crystal & space group & system & functional & remark & result \\
\hline
La$_{4}$Mg & I4/m & - & r2SCAN & - & interband contribution to ε$_{2}$ at 0.5 eV 110; interband contribution to ε$_{2}$ at 0.75 eV 82; interband contribution to ε$_{2}$ at 1 eV 55; interband contribution to ε$_{2}$ at 1.25 eV 43; interband contribution to ε$_{2}$ at 1.5 eV 34; interband contribution to ε$_{2}$ at 2 eV 19 \\
BaRhIn$_{3}$ & Cmmm & - & r2SCAN & - & ρλ product along the least favorable axis 28.7 ×10⁻¹⁶ Ω m² \\
TiH$_{2}$ on Si(001) & - & - & r²SCAN with HSE06 band edges & this method failed its lab check & Φ$_{Bn}$ 0.28 eV; Φ$_{Bp}$ 0.84 eV \\
Ba4Nb2O9 & P321 & (01-11) surface & HSE06, as a correction to r²SCAN & from the mean of two faces 0.5 eV apart & HSE06 ionization potential of the most stable surface 5.92 eV; E$_{vac}$ − E$_{C}$ (HSE06) 0.64 eV \\
ScCoRu & Imma & - & r2SCAN & - & elastic constant C$_{11}$ 219 GPa; elastic constant C$_{12}$ 94.2 GPa; elastic constant C$_{13}$ 122 GPa; elastic constant C$_{22}$ 258 GPa; elastic constant C$_{23}$ 156 GPa; elastic constant C$_{33}$ 216 GPa \\
Sr$_{2}$BN$_{2}$Br & R-3m & - & r2SCAN & - & static dielectric constant 7.3 \\
Ga$_{7}$BN$_{8}$ & Cm & O-for-N substitution, Wyckoff site 4b, x = 0.08, y = 0.28, z = 0.53, growth conditions minimizing the defect formation energy & r²SCAN with HSE06 band edges & further charges may be stable & defect formation energy ΔH$_{D}$,q (q = +1, E$_{F}$ = E$_{V}$) -2.55 eV; defect formation energy ΔH$_{D}$,q (q = -1, E$_{F}$ = E$_{V}$) 4.03 eV \\
Mg6GaBi3 & Pbam & - & r²SCAN+rVV10 & - & ρλ product along the least favorable axis 167 ×10⁻¹⁶ Ω m² \\